DFT results

Task: estimate the r2SCAN meta-GGA result for AuRhHf4 (P4/mmm).
Answer: electric field gradient Vzz at Rh -3.15 ×10²¹ V/m² and asymmetry parameter η of the Rh EFG tensor 0.00

Q: What does r²SCAN+U give for PuFr2O4 (I4/mmm)?
A: The electric field gradient Vzz at Fr is 4.75 ×10²¹ V/m² and the asymmetry parameter η of the Fr EFG tensor is 0.01.

Task: estimate the r²SCAN+rVV10 result for YSbSe3 (R-3).
Answer: electric field gradient Vzz at Y 1.17 ×10²¹ V/m², asymmetry parameter η of the Y EFG tensor 0.00, electric field gradient Vzz at Sb -0.76 ×10²¹ V/m², asymmetry parameter η of the Sb EFG tensor 0.00, absolute value of eQV_zz/h at the antimony nucleus 9.91 MHz and highest NQR transition frequency for Sb 2.97 MHz

Q: What does r²SCAN+rVV10 give for C16H12CoN6S2 (C2/c)?
A: The electric field gradient Vzz at Co is -11.4 ×10²¹ V/m², the asymmetry parameter η of the Co EFG tensor is 0.64, the absolute value of eQV_zz/h at the cobalt nucleus is 115 MHz, the highest NQR transition frequency for Co is 23.7 MHz, the electric field gradient Vzz at S is 21.2 ×10²¹ V/m² and the asymmetry parameter η of the S EFG tensor is 0.14.

Task: estimate the r2SCAN meta-GGA result for Ru6Sc5Sb (Immm).
Answer: electric field gradient Vzz at Sb -1.83 ×10²¹ V/m², asymmetry parameter η of the Sb EFG tensor 0.17, absolute value of eQV_zz/h at the antimony nucleus 24.0 MHz and highest NQR transition frequency for Sb 7.15 MHz

Task: estimate the r2SCAN meta-GGA result for In3AgTi12 (P4/mmm).
Answer: electric field gradient Vzz at Ag 1.26 ×10²¹ V/m² and asymmetry parameter η of the Ag EFG tensor 0.00

Q: What does r2SCAN meta-GGA give for CsKTcF6 (P-31c)?
A: The electric field gradient Vzz at F is 10.4 ×10²¹ V/m² and the asymmetry parameter η of the F EFG tensor is 0.04.

Q: What does r²SCAN+U give for heterosite iron(III) phosphate?
A: The electric field gradient Vzz at Fe is -11.2 ×10²¹ V/m², the asymmetry parameter η of the Fe EFG tensor is 0.60, the electric field gradient Vzz at P is 1.17 ×10²¹ V/m² and the asymmetry parameter η of the P EFG tensor is 0.20.

Q: What does r²SCAN+rVV10 give for BiPtSr2N (P4/mmm)?
A: The electric field gradient Vzz at Sr is 3.36 ×10²¹ V/m², the asymmetry parameter η of the Sr EFG tensor is 0.48, the absolute value of eQV_zz/h at the strontium nucleus is 24.8 MHz, the highest NQR transition frequency for Sr is 4.05 MHz, the electric field gradient Vzz at Bi is 72.8 ×10²¹ V/m² and the asymmetry parameter η of the Bi EFG tensor is 0.00.

Task: estimate the r2SCAN meta-GGA result for Li7SbO6 (R3).
Answer: electric field gradient Vzz at Sb -1.21 ×10²¹ V/m², asymmetry parameter η of the Sb EFG tensor 0.00, absolute value of eQV_zz/h at the antimony nucleus 15.9 MHz and highest NQR transition frequency for Sb 4.76 MHz

Q: What does r2SCAN meta-GGA give for Ir2BaGeAs (I4mm)?
A: The electric field gradient Vzz at Ba is -9.74 ×10²¹ V/m², the asymmetry parameter η of the Ba EFG tensor is 0.00, the absolute value of eQV_zz/h at the barium nucleus is 55.6 MHz, the highest NQR transition frequency for Ba is 27.8 MHz, the electric field gradient Vzz at Ge is -2.36 ×10²¹ V/m² and the asymmetry parameter η of the Ge EFG tensor is 0.00.

Task: estimate the r²SCAN+U result for FeCu2F6 (P2_1/c).
Answer: electric field gradient Vzz at Cu -21.8 ×10²¹ V/m², asymmetry parameter η of the Cu EFG tensor 0.24, absolute value of eQV_zz/h at the copper nucleus 116 MHz, highest NQR transition frequency for Cu 58.4 MHz, electric field gradient Vzz at Fe 15.8 ×10²¹ V/m² and asymmetry parameter η of the Fe EFG tensor 0.31

Q: What does r²SCAN+rVV10 give for C2H9NO6P2 (P-1)?
A: The electric field gradient Vzz at N is 2.59 ×10²¹ V/m², the asymmetry parameter η of the N EFG tensor is 0.39, the absolute value of eQV_zz/h at the nitrogen nucleus is 1.28 MHz and the highest NQR transition frequency for N is 1.09 MHz.

Task: estimate the r2SCAN meta-GGA result for GaAgPd2Sc4 (R-3m).
Answer: electric field gradient Vzz at Pd -0.68 ×10²¹ V/m², asymmetry parameter η of the Pd EFG tensor 0.00, absolute value of eQV_zz/h at the palladium nucleus 10.8 MHz, highest NQR transition frequency for Pd 3.25 MHz, electric field gradient Vzz at Ag -1.38 ×10²¹ V/m² and asymmetry parameter η of the Ag EFG tensor 0.00

Q: What does r2SCAN meta-GGA give for GaRh5Zr2B2 (P4/mbm)?
A: The electric field gradient Vzz at Zr is -4.44 ×10²¹ V/m², the asymmetry parameter η of the Zr EFG tensor is 0.50, the absolute value of eQV_zz/h at the zirconium nucleus is 18.9 MHz, the highest NQR transition frequency for Zr is 5.43 MHz, the electric field gradient Vzz at Ga is 2.92 ×10²¹ V/m² and the asymmetry parameter η of the Ga EFG tensor is 0.00.

Q: What does r²SCAN+rVV10 give for BaScSe2 (R-3m)?
A: The electric field gradient Vzz at Ba is -8.60 ×10²¹ V/m², the asymmetry parameter η of the Ba EFG tensor is 0.00, the absolute value of eQV_zz/h at the barium nucleus is 49.1 MHz, the highest NQR transition frequency for Ba is 24.5 MHz, the electric field gradient Vzz at Sc is 0.09 ×10²¹ V/m² and the asymmetry parameter η of the Sc EFG tensor is 0.00.

Q: What does r2SCAN meta-GGA give for Sc4RhCu2Ag (R-3m)?
A: The electric field gradient Vzz at Ag is -1.41 ×10²¹ V/m² and the asymmetry parameter η of the Ag EFG tensor is 0.00.

Q: What does r2SCAN meta-GGA give for RhLaTe (P3m1)?
A: The electric field gradient Vzz at Te is -16.6 ×10²¹ V/m² and the asymmetry parameter η of the Te EFG tensor is 0.00.

Q: What does r²SCAN+rVV10 give for HfPu3K4Te8 (R-3m)?
A: The electric field gradient Vzz at Hf is -1.73 ×10²¹ V/m², the asymmetry parameter η of the Hf EFG tensor is 0.00, the absolute value of eQV_zz/h at the hafnium nucleus is 141 MHz and the highest NQR transition frequency for Hf is 30.2 MHz.

Q: What does r2SCAN meta-GGA give for AgLa4GeO (Cmcm)?
A: The electric field gradient Vzz at O is 4.54 ×10²¹ V/m², the asymmetry parameter η of the O EFG tensor is 0.01, the absolute value of eQV_zz/h at the oxygen nucleus is 2.81 MHz and the highest NQR transition frequency for O is 0.843 MHz.

Q: What does r2SCAN meta-GGA give for CaRh6As4 (P-6m2)?
A: The electric field gradient Vzz at Ca is -0.78 ×10²¹ V/m², the asymmetry parameter η of the Ca EFG tensor is 0.00, the absolute value of eQV_zz/h at the calcium nucleus is 0.771 MHz and the highest NQR transition frequency for Ca is 0.165 MHz.

Q: What does r2SCAN meta-GGA give for ZrPuCa2N4 (P2/m)?
A: The electric field gradient Vzz at Zr is 3.66 ×10²¹ V/m², the asymmetry parameter η of the Zr EFG tensor is 0.53, the absolute value of eQV_zz/h at the zirconium nucleus is 15.6 MHz and the highest NQR transition frequency for Zr is 4.45 MHz.

Task: estimate the r²SCAN+rVV10 result for RbLi2InBr6 (R-3).
Answer: electric field gradient Vzz at Br 21.7 ×10²¹ V/m², asymmetry parameter η of the Br EFG tensor 0.06, absolute value of eQV_zz/h at the bromine nucleus 162 MHz and highest NQR transition frequency for Br 81.0 MHz

Q: What does r²SCAN+U give for W3NbNa2K2O12 (Pmm2)?
A: The electric field gradient Vzz at K is 0.15 ×10²¹ V/m², the asymmetry parameter η of the K EFG tensor is 0.09, the absolute value of eQV_zz/h at the potassium nucleus is 0.222 MHz, the highest NQR transition frequency for K is 0.111 MHz, the electric field gradient Vzz at Na is 0.07 ×10²¹ V/m² and the asymmetry parameter η of the Na EFG tensor is 0.77.

Q: What does r2SCAN meta-GGA give for ZnAgCu2Mg2Sc2 (P-4m2)?
A: The electric field gradient Vzz at Sc is -0.31 ×10²¹ V/m², the asymmetry parameter η of the Sc EFG tensor is 0.88, the absolute value of eQV_zz/h at the scandium nucleus is 1.65 MHz, the highest NQR transition frequency for Sc is 0.325 MHz, the electric field gradient Vzz at Mg is -0.09 ×10²¹ V/m² and the asymmetry parameter η of the Mg EFG tensor is 0.97.

Task: estimate the r2SCAN meta-GGA result for AlGe (P-1).
Answer: electric field gradient Vzz at Al 3.27 ×10²¹ V/m², asymmetry parameter η of the Al EFG tensor 0.35, absolute value of eQV_zz/h at the aluminum nucleus 11.6 MHz, highest NQR transition frequency for Al 3.40 MHz, electric field gradient Vzz at Ge 10.9 ×10²¹ V/m² and asymmetry parameter η of the Ge EFG tensor 0.50

Q: What does r2SCAN meta-GGA give for SrBa2F6 (Immm)?
A: The electric field gradient Vzz at Ba is -1.61 ×10²¹ V/m², the asymmetry parameter η of the Ba EFG tensor is 0.14, the absolute value of eQV_zz/h at the barium nucleus is 9.20 MHz, the highest NQR transition frequency for Ba is 4.61 MHz, the electric field gradient Vzz at Sr is -1.14 ×10²¹ V/m² and the asymmetry parameter η of the Sr EFG tensor is 0.66.

Q: What does r2SCAN meta-GGA give for GaInCu2Pd2Hf2 (P-4m2)?
A: The electric field gradient Vzz at Pd is 1.70 ×10²¹ V/m², the asymmetry parameter η of the Pd EFG tensor is 0.71, the absolute value of eQV_zz/h at the palladium nucleus is 27.1 MHz, the highest NQR transition frequency for Pd is 7.52 MHz, the electric field gradient Vzz at Cu is 0.54 ×10²¹ V/m² and the asymmetry parameter η of the Cu EFG tensor is 0.76.

Task: estimate the r²SCAN+rVV10 result for Ba7SbSe5 (Cmcm).
Answer: electric field gradient Vzz at Sb -12.8 ×10²¹ V/m², asymmetry parameter η of the Sb EFG tensor 0.62, absolute value of eQV_zz/h at the antimony nucleus 167 MHz and highest NQR transition frequency for Sb 47.2 MHz

Task: estimate the r2SCAN meta-GGA result for MoTi3B4 (Pm).
Answer: electric field gradient Vzz at Mo 2.26 ×10²¹ V/m², asymmetry parameter η of the Mo EFG tensor 0.33, absolute value of eQV_zz/h at the molybdenum nucleus 1.20 MHz and highest NQR transition frequency for Mo 0.353 MHz

Task: estimate the r2SCAN meta-GGA result for Cu2Ni3Ge (Cmmm).
Answer: electric field gradient Vzz at Cu -1.78 ×10²¹ V/m², asymmetry parameter η of the Cu EFG tensor 0.29, absolute value of eQV_zz/h at the copper nucleus 9.49 MHz, highest NQR transition frequency for Cu 4.81 MHz, electric field gradient Vzz at Ge 2.42 ×10²¹ V/m² and asymmetry parameter η of the Ge EFG tensor 0.99

Q: What does r²SCAN+rVV10 give for Sn2TaSe6 (C2/m)?
A: The electric field gradient Vzz at Sn is 3.72 ×10²¹ V/m², the asymmetry parameter η of the Sn EFG tensor is 0.14, the electric field gradient Vzz at Ta is -9.36 ×10²¹ V/m², the asymmetry parameter η of the Ta EFG tensor is 0.49, the absolute value of eQV_zz/h at the tantalum nucleus is 717 MHz and the highest NQR transition frequency for Ta is 150 MHz.